DFT results

Task: estimate the r2SCAN result for MnRh$_{4}$ZnGa$_{2}$ [P4/mmm, No. 123].
Answer: states at the Fermi level per eV per atom of its element (Mn 3d) 0.33, states at the Fermi level per eV per atom of its element (Rh 4d) 0.55, states at the Fermi level per eV per atom of its element (Zn 3d) 0.012, states at the Fermi level per eV per atom of its element (Ga 4s) 0.029 and states at the Fermi level per eV per atom of its element (Ga 4p) 0.13

Q: What does r2SCAN give for Sc$_{6}$GeAs$_{2}$Se$_{3}$ [C2/m, No. 12]?
A: The states at the Fermi level per eV per atom of its element (Sc 3d) is 0.55, the states at the Fermi level per eV per atom of its element (Ge 4s) is 0.002, the states at the Fermi level per eV per atom of its element (Ge 4p) is 0.086, the states at the Fermi level per eV per atom of its element (As 4s) is 0.003, the states at the Fermi level per eV per atom of its element (As 4p) is 0.057 and the states at the Fermi level per eV per atom of its element (Se 4p) is 0.057.

Task: estimate the r2SCAN result for Y2Ag3Zn [Fmmm].
Answer: states at the Fermi level per eV per atom of its element (Y 4d) 1.26, states at the Fermi level per eV per atom of its element (Ag 4d) 0.044 and states at the Fermi level per eV per atom of its element (Zn 3d) 0.008

Task: estimate the r2SCAN result for AgS2 [P2/c].
Answer: states at the Fermi level per eV per atom of its element (Ag 4d) 0.078 and states at the Fermi level per eV per atom of its element (S 3p) 0.17

Q: What does r2SCAN give for Rh$_{9}$IrZn$_{2}$ [P4/mmm, No. 123]?
A: The states at the Fermi level per eV per atom of its element (Rh 4d) is 1.11, the states at the Fermi level per eV per atom of its element (Ir 5d) is 1.10 and the states at the Fermi level per eV per atom of its element (Zn 3d) is 0.030.

Task: estimate the r2SCAN result for Li$_{2}$Tl$_{2}$IrO$_{6}$ [C2/m, No. 12].
Answer: states at the Fermi level per eV per atom of its element (Tl 6s) 0.017, states at the Fermi level per eV per atom of its element (Tl 6p) 0.057, states at the Fermi level per eV per atom of its element (Ir 5d) 1.52 and states at the Fermi level per eV per atom of its element (O 2p) 0.15

Task: estimate the r2SCAN result for Ta$_{13}$Mo$_{3}$ [Amm2, No. 38].
Answer: states at the Fermi level per eV per atom of its element (Ta 5d) 0.96 and states at the Fermi level per eV per atom of its element (Mo 4d) 0.75